DFT results

crystal & space group & method & remark & result \\
\hline
HfAu2 & I4/mmm & r2SCAN meta-GGA & the magnetic order is undecided & total magnetic moment 0.17 μB per formula unit \\
ScVIr$_{2}$Sb$_{2}$ & No. 31 & r2SCAN meta-GGA & - & magnetic moment per formula unit 0.00 μB \\
Ti3Cu4Ga4 & Immm & r2SCAN meta-GGA & - & net moment 0.00 μB/formula unit \\
KMnMoF$_{6}$ & No. 216 & r2SCAN meta-GGA & - & net magnetic moment 2.00 μB/formula unit \\
Ga$_{2}$ZrO$_{5}$ & No. 12 & r2SCAN meta-GGA & - & magnetic moment 0.00 μB/formula unit \\
Re$_{2}$RuZn$_{2}$P$_{3}$ & No. 6 & r²SCAN+rVV10 & the magnetic order is undecided & net moment per formula unit 0.37 μB \\
Sc$_{4}$TiMn$_{2}$Ni & No. 166 & r2SCAN meta-GGA & - & total spin moment per formula unit 3.55 μB \\
Chevrel-phase TlMo$_{6}$S$_{8}$ & - & r2SCAN meta-GGA & - & net moment per formula unit 0.00 μB \\